1. NaTcO4 [#125]: r2SCAN volume of the conventional unit cell 198.0 Å³, number of formula units Z 2
2. Mn2SSe [P4mm]: LDA volume of the conventional unit cell 66.09 Å³, number of formula units Z 1
3. CaMg5Bi4 [#164]: LDA volume of the conventional unit cell 275.4 Å³, number of formula units Z 1
4. Na2TlTaSe4 [#121]: TM volume of the conventional unit cell 426.0 Å³, number of atoms in the cell 16
5. scheelite-type NaO4I: PBEsol volume of the conventional unit cell 334.3 Å³, number of atoms in the cell 24
6. zinc-blende GaSb [#216]: LDA volume of the conventional unit cell 225.5 Å³, number of formula units Z 4
7. Yb3Tl [#221]: r2SCAN volume of the conventional unit cell (Z = 1) 116.0 Å³
8. Sn2(PO4)Cl [Ama2]: r2SCAN volume of the conventional unit cell 571.8 Å³, number of formula units Z 4, volume per atom 17.87 Å³